Computed values

DFT-PBEsol gives ScZr2Ag3Al3 (Amm2, orthorhombic) a unit cell volume of 329.8 Å³ and a number of atoms in the cell of 18. SevenNet-0 (machine-learned potential) gives Zr4InB2Se (P-6m2, hexagonal) a unit cell volume (Z = 1) of 147.2 Å³. PET-OMAD-S (machine-learned potential) gives CaPdO3 (Cmcm, orthorhombic) a unit cell volume (Z = 4) of 221.3 Å³. SevenNet-0 (machine-learned potential) gives BaSr3Cu2O4Se2 (I4mm, tetragonal) a unit cell volume of 455.4 Å³ and a number of atoms in the cell of 24. r2SCAN+rVV10 predicts that ScMoSbO6 (P21212, orthorhombic) has a unit cell volume (Z = 2) of 240.3 Å³ and a volume per atom of 13.35 Å³. PBE+D3 gives Li2InSb (P4/mmm) a unit cell volume of 79.06 Å³ and a number of atoms in the cell of 4. PET-OMat-S+D3(BJ) (machine-learned potential) predicts that Cd5SnS5Se (Cm, monoclinic) has a unit cell volume (Z = 2) of 621.4 Å³. GFN1-xTB (tight binding) gives AlGaPAs (C2, monoclinic) a unit cell volume of 710.8 Å³, a number of formula units Z of 8 and a volume per atom of 22.21 Å³. DFT-PBEsol predicts that SrCu2GeS4 (P3221) has a unit cell volume of 482.0 Å³ and a number of atoms in the cell of 24. DFT-HSE06 gives CoRu3 (C2/m) a unit cell volume of 100.2 Å³, a number of formula units Z of 2 and a volume per atom of 12.53 Å³. PET-OMat-S (machine-learned potential) predicts that ZrTiV3Pt (R3m) has a unit cell volume (hexagonal axes) of 288.8 Å³ and a number of formula units Z of 3. DFT-r2SCAN gives CaSc2Pd4Ga (R-3m, rhombohedral) a unit cell volume (hexagonal axes) of 432.5 Å³ and a number of formula units Z of 3.